DFT results

Calculations on AgLa4BiO4 (Cmmm, #65) with DFT (PBE) yield a crystallographic density Dx of 6.77 g/cm3, a ΔE vs. competing phases of -40 meV/atom and a cohesive energy Ec of 6.03 eV/atom.

Calculations on In(SH)S (P21/m, #11) with r2SCAN meta-GGA yield a net magnetization of 0.00 Bohr magnetons per atom.

Calculations on AgNbCl6 (P312, #149) with r2SCAN+rVV10 yield a crystallographic density Dx of 3.30 g/cm3, a ΔE vs. competing phases of 33 meV/atom and a cohesive energy Ec of 3.55 eV/atom.

Calculations on SrCaMg2Al2 (Imm2, #44) with r2SCAN meta-GGA yield a crystallographic density Dx of 2.49 g/cm3, a ΔE vs. competing phases of 51 meV/atom, a cohesive energy Ec of 2.60 eV/atom and a D(EF) of 0.56 per eV per atom.